Compound	Symmetry	Functional	⟨d_NN⟩ (Pb site, 4-fold coordination) [Å]
Pb2Zn2STe2Se	Pm	r2SCAN meta-GGA	3.042